Computed values

Calculations on HfLaP₂ (R3̄m, #166) with r²SCAN yield an energy above hull of 26 meV/atom, a cohesive energy of 5.87 eV/atom, a states at Fermi level of 0.36 per eV per atom, an unenhanced Sommerfeld coefficient of 3.44 mJ/(mol K²), a density of 7.14 g/cm³ and a formation energy with spin-orbit coupling of -1.601 eV/atom. Calculations on Ba3Pd4Sb4 (Pmmm) with r2SCAN+rVV10 yield an energy above hull of 17 meV/atom, a cohesive energy of 4.18 eV/atom, a states at Fermi level of 0.30 per eV per atom, an unenhanced Sommerfeld coefficient of 7.8 mJ/(mol K²), a density of 7.40 g/cm³ and a formation energy with spin-orbit coupling of -0.937 eV/atom. With r²SCAN, we obtain for IrNi₁₄Ge (Amm2, #38) an energy above hull of 46 meV/atom, a cohesive energy of 4.78 eV/atom, a states at Fermi level of 1.08 per eV per atom, an unenhanced Sommerfeld coefficient of 40.6 mJ/(mol K²), a density of 10.24 g/cm³ and a formation energy with spin-orbit coupling of -0.018 eV/atom. With r²SCAN, we obtain for Au8InAl2 (C2/m) an energy above hull of 23 meV/atom, a cohesive energy of 3.58 eV/atom, a states at Fermi level of 0.23 per eV per atom, an unenhanced Sommerfeld coefficient of 6.1 mJ/(mol K²), a density of 14.92 g/cm³ and a formation energy with spin-orbit coupling of -0.226 eV/atom. Calculations on Pb₃NiY₅ (P6₃/mcm, #193) with r²SCAN yield an energy above hull of 20 meV/atom, a cohesive energy of 4.42 eV/atom, a states at Fermi level of 0.74 per eV per atom, an unenhanced Sommerfeld coefficient of 15.75 mJ/(mol K²), a density of 7.68 g/cm³ and a formation energy with spin-orbit coupling of -0.686 eV/atom. With r2SCAN+rVV10, we obtain for V5S8 (P312) an energy above hull of 29 meV/atom, a cohesive energy of 4.98 eV/atom, a states at Fermi level of 0.22 per eV per atom, an unenhanced Sommerfeld coefficient of 6.8 mJ/(mol K²) and a density of 4.04 g/cm³. Experiment gives V5S8 (C2/m) a density of 3.9 g/cm³ (single crystal, F2/m setting, measured density). With r²SCAN, we obtain for GaIr₃Ca₂ (R3̄m, #166) an energy above hull of 18 meV/atom, a cohesive energy of 5.32 eV/atom, a states at Fermi level of 0.65 per eV per atom, an unenhanced Sommerfeld coefficient of 9.18 mJ/(mol K²), a density of 11.31 g/cm³ and a formation energy with spin-orbit coupling of -0.589 eV/atom. With r²SCAN, we obtain for Ca2RhIr3Ge4 (P-4m2) an energy above hull of 44 meV/atom, a cohesive energy of 5.38 eV/atom, a states at Fermi level of 0.41 per eV per atom, an unenhanced Sommerfeld coefficient of 9.8 mJ/(mol K²), a density of 9.72 g/cm³ and a formation energy with spin-orbit coupling of -0.717 eV/atom. With r²SCAN, we obtain for W₃V₂ (P1̄, #2) an energy above hull of 5 meV/atom, a cohesive energy of 6.74 eV/atom, a states at Fermi level of 0.56 per eV per atom, an unenhanced Sommerfeld coefficient of 6.65 mJ/(mol K²), a density of 14.64 g/cm³ and a formation energy with spin-orbit coupling of -0.075 eV/atom. Calculations on Bi₄Y₂LaCa (P2/m, #10) with r2SCAN+rVV10 yield an energy above hull of 41 meV/atom, a cohesive energy of 4.26 eV/atom, a states at Fermi level of 0.38 per eV per atom, an unenhanced Sommerfeld coefficient of 7.28 mJ/(mol K²), a density of 7.47 g/cm³ and a formation energy with spin-orbit coupling of -1.101 eV/atom. Calculations on Pu₇O₁₂ (R3̄, #148) with r2SCAN+U yield an energy above hull of 3 meV/atom, a states at Fermi level of 0.83 per eV per atom, an unenhanced Sommerfeld coefficient of 37.0 mJ/(mol K²), a density of 10.92 g/cm³ and a states at Fermi level with spin-orbit coupling of 0.83 per eV per atom. Calculations on Pd8Ga2Ge (Immm) with r²SCAN yield an energy above hull of 57 meV/atom, a cohesive energy of 4.32 eV/atom, a states at Fermi level of 0.37 per eV per atom, an unenhanced Sommerfeld coefficient of 9.6 mJ/(mol K²) and a density of 10.69 g/cm³. With r2SCAN+rVV10, we obtain for Pu₂PaNa₃Te₆ (C2/m, #12) an energy above hull of 0.0 meV/atom, a cohesive energy of 4.01 eV/atom, a states at Fermi level of 0.74 per eV per atom, an unenhanced Sommerfeld coefficient of 21.0 mJ/(mol K²), a density of 6.61 g/cm³ and a formation energy with spin-orbit coupling of -1.269 eV/atom. With r2SCAN+rVV10, we obtain for Y₆Si₂SbSe₃ (C2/m, #12) an energy above hull of 30 meV/atom, a cohesive energy of 5.50 eV/atom, a states at Fermi level of 0.18 per eV per atom, an unenhanced Sommerfeld coefficient of 5.2 mJ/(mol K²), a density of 5.17 g/cm³ and a formation energy with spin-orbit coupling of -1.612 eV/atom. With r²SCAN, we obtain for GaIr₂Mn₂Ti₂Ge (P4̄m2, #115) an energy above hull of 120 meV/atom, a cohesive energy of 5.16 eV/atom, a states at Fermi level of 0.68 per eV per atom, an unenhanced Sommerfeld coefficient of 12.80 mJ/(mol K²), a density of 10.58 g/cm³ and a formation energy with spin-orbit coupling of -0.551 eV/atom. Calculations on Ir₃Mn (Pmmm, #47) with r²SCAN yield an energy above hull of 47 meV/atom, a cohesive energy of 6.36 eV/atom, a states at Fermi level of 0.73 per eV per atom, an unenhanced Sommerfeld coefficient of 6.88 mJ/(mol K²), a density of 18.79 g/cm³ and a formation energy with spin-orbit coupling of -0.210 eV/atom. With r²SCAN, we obtain for Al₃Cu₇La₂ (P2/m, #10) an energy above hull of 0.0 meV/atom, a cohesive energy of 4.16 eV/atom, a states at Fermi level of 0.45 per eV per atom, an unenhanced Sommerfeld coefficient of 12.7 mJ/(mol K²) and a density of 6.73 g/cm³. With r²SCAN, we obtain for Co₂ScC (P6₂22, #180) an energy above hull of 72 meV/atom, a cohesive energy of 5.52 eV/atom, a states at Fermi level of 0.33 per eV per atom, an unenhanced Sommerfeld coefficient of 3.16 mJ/(mol K²) and a density of 6.39 g/cm³. With r²SCAN, we obtain for ScPd₃Cs₂F₁₂ (R3̄m, #166) an energy above hull of 29 meV/atom, a cohesive energy of 4.03 eV/atom, a states at Fermi level of 0.014 per eV per atom, an unenhanced Sommerfeld coefficient of 0.5 mJ/(mol K²) and a density of 4.50 g/cm³. Calculations on InAuCuY (F4̄3m, #216) with r²SCAN yield an energy above hull of 98 meV/atom, a cohesive energy of 4.01 eV/atom, a states at Fermi level of 0.35 per eV per atom, an unenhanced Sommerfeld coefficient of 3.24 mJ/(mol K²), a density of 9.84 g/cm³ and a formation energy with spin-orbit coupling of -0.564 eV/atom. Calculations on Ga₂Ca₃Ba₂ (C2/m, #12) with r²SCAN yield an energy above hull of 57 meV/atom, a cohesive energy of 2.56 eV/atom, a states at Fermi level of 0.27 per eV per atom, an unenhanced Sommerfeld coefficient of 4.48 mJ/(mol K²) and a density of 3.40 g/cm³. With r²SCAN, we obtain for PdGd₂Si₃ (P6/mmm, #191) an energy above hull of 0.0 meV/atom, a cohesive energy of 5.29 eV/atom, a states at Fermi level of 0.37 per eV per atom, an unenhanced Sommerfeld coefficient of 5.28 mJ/(mol K²) and a density of 7.05 g/cm³. Calculations on Pb₈CdK₆ (C2/m, #12) with r²SCAN yield an energy above hull of 0.0 meV/atom, a cohesive energy of 2.23 eV/atom, a states at Fermi level of 0.05 per eV per atom, an unenhanced Sommerfeld coefficient of 1.6 mJ/(mol K²), a density of 5.84 g/cm³ and a formation energy with spin-orbit coupling of -0.344 eV/atom. With r²SCAN, we obtain for Ga₅Pt₂La₄ (P2/m, #10) an energy above hull of 200 meV/atom, a cohesive energy of 4.54 eV/atom, a states at Fermi level of 0.67 per eV per atom, an unenhanced Sommerfeld coefficient of 17.3 mJ/(mol K²), a density of 8.06 g/cm³ and a formation energy with spin-orbit coupling of -0.774 eV/atom. Calculations on Sc₄GeAs₂P (P2/m, #10) with r²SCAN yield an energy above hull of 79 meV/atom, a cohesive energy of 5.00 eV/atom, a states at Fermi level of 0.27 per eV per atom, an unenhanced Sommerfeld coefficient of 5.04 mJ/(mol K²) and a density of 4.45 g/cm³. Calculations on Zn₂Cu₃Ni₄ (C2/m, #12) with r²SCAN yield an energy above hull of 34 meV/atom, a cohesive energy of 3.77 eV/atom, a states at Fermi level of 0.48 per eV per atom, an unenhanced Sommerfeld coefficient of 10.08 mJ/(mol K²) and a density of 9.13 g/cm³. Calculations on Y3Pd12Al (P4/mmm) with r²SCAN yield an energy above hull of 19 meV/atom, a cohesive energy of 4.88 eV/atom, a states at Fermi level of 0.54 per eV per atom, an unenhanced Sommerfeld coefficient of 20.5 mJ/(mol K²) and a density of 9.87 g/cm³. With r²SCAN, we obtain for Fe₅MnTi₆ (Immm, #71) an energy above hull of 0.0 meV/atom, a cohesive energy of 4.77 eV/atom, a states at Fermi level of 0.22 per eV per atom, an unenhanced Sommerfeld coefficient of 6.4 mJ/(mol K²) and a density of 6.76 g/cm³. Calculations on L12 Rh₃Zr with r²SCAN yield an energy above hull of 0.0 meV/atom, a cohesive energy of 6.24 eV/atom, a states at Fermi level of 0.81 per eV per atom, an unenhanced Sommerfeld coefficient of 7.64 mJ/(mol K²) and a density of 10.95 g/cm³. Calculations on AuNaTe (P6₃/mmc, #194) with r2SCAN+rVV10 yield an energy above hull of 19 meV/atom, a cohesive energy of 3.05 eV/atom, a states at Fermi level of 0.03 per eV per atom, an unenhanced Sommerfeld coefficient of 0.21 mJ/(mol K²), a density of 7.48 g/cm³ and a formation energy with spin-orbit coupling of -0.553 eV/atom. With r2SCAN+rVV10, we obtain for BiLa₄SbS₂ (P2/m, #10) an energy above hull of 53 meV/atom, a cohesive energy of 5.44 eV/atom, a states at Fermi level of 0.48 per eV per atom, an unenhanced Sommerfeld coefficient of 8.96 mJ/(mol K²), a density of 6.54 g/cm³ and a formation energy with spin-orbit coupling of -1.885 eV/atom. With r²SCAN, we obtain for ZnBaF₅ (Immm, #71) an energy above hull of 113 meV/atom, a cohesive energy of 3.97 eV/atom, a states at Fermi level of 0.32 per eV per atom, an unenhanced Sommerfeld coefficient of 5.32 mJ/(mol K²) and a density of 3.95 g/cm³.